When YPdAs (P63mc) is calculated with r²SCAN, the lowest optical phonon at the zone centre (negative if imaginary) is 69.95 cm⁻¹.
We ran r²SCAN on Ag2CoNiAl4 (P4mm) and found that its magnetic moment is 0.09 μB/atom.
We ran r2SCAN with spin–orbit coupling on CuAlOSe (P4/nmm) (remark: The undoped crystal's own electrons and holes change the coefficient by 10 μV/K or more up to 10²¹ per cm³ at 300 K, up to 10²¹ at 600 K and up to 10²¹ at 900 K, and the second set's often at heavier doping and lower temperature too. Those values hang on the overlap, and on giving electrons and holes the same relaxation time. r2SCAN can close a real gap. HSE06 gives these bands no gap) and found that its undoped conductivity over relaxation time (a, 300 K) is 110 ×10¹⁸ per Ω m s, its undoped conductivity over relaxation time (a, 600 K) is 120 ×10¹⁸ per Ω m s, its undoped conductivity over relaxation time (a, 900 K) is 130 ×10¹⁸ per Ω m s, its undoped conductivity over relaxation time (c, 300 K) is 20 ×10¹⁸ per Ω m s, its undoped conductivity over relaxation time (c, 600 K) is 18 ×10¹⁸ per Ω m s and its undoped conductivity over relaxation time (c, 900 K) is 16 ×10¹⁸ per Ω m s.
When CaC2-type ytterbium dicarbide is calculated with r²SCAN, the volume is 14.0 Å³/atom.
We ran r²SCAN on the (001) surface of CdSnGe2O6 (C2/c) (10.5 Å film) (remark: doubtful: it includes the strain energy of another functional's geometry) and found that its surface energy is 0.56 J/m2.
We ran r²SCAN on Na3LiNiRuO6 (C2) and found that its Neel temperature is 101 K, its mean field temperature is 200 K, its magnon bandwidth is 98 meV, its fastest magnon speed is 13 km/s and its slowest magnon speed is 4.6 km/s.
When C10H16CdN2O4S4 (P-1) is calculated with r2SCAN and r2SCAN+rVV10, the electronic permittivity is 2.77, the ionic permittivity is 1.66, the refractive index is 1.67, the birefringence is 0.162, the reflectance below the gap is 0.062 and the electronic polarisability is 34.8 Å³ per formula unit.
When Ca2V3O8 (C2/m) is calculated with r2SCAN+U, the electron effective mass is 2.30 m_e.